Within DFT-r2SCAN, Hf$_2$IrPd in C2/m is found to have an absorption cross section per particle volume (C$_{abs}$/V) for a small sphere immersed in water, 400 to 700 nm of 15 μm²/μm³ and an absorption cross section per particle volume (C$_{abs}$/V) for a small sphere immersed in water, 700 to 1350 nm of 5.8 μm²/μm³.

Within DFT-r2SCAN, Au12In3Ga in P4/mmm is found to have an absorption cross section per particle volume (C$_{abs}$/V) for a small sphere immersed in water, 400 to 700 nm of 24 μm²/μm³ and an absorption cross section per particle volume (C$_{abs}$/V) for a small sphere immersed in water, 700 to 1350 nm of 2.7 μm²/μm³.

Within DFT-r2SCAN, Sc$_3$ZrP$_4$ in Cmmm is found to have an absorption cross section per particle volume (C$_{abs}$/V) for a small sphere immersed in water, 400 to 700 nm of 13 μm²/μm³ and an absorption cross section per particle volume (C$_{abs}$/V) for a small sphere immersed in water, 700 to 1350 nm of 8.8 μm²/μm³.

CuGaAl$_4$ in I4$_1$/amd was studied in DFT-r2SCAN, where its absorption cross section per particle volume (C$_{abs}$/V) for a small sphere immersed in water, 400 to 700 nm equals 4.8 μm²/μm³ and its absorption cross section per particle volume (C$_{abs}$/V) for a small sphere immersed in water, 700 to 1350 nm equals 6.0 μm²/μm³.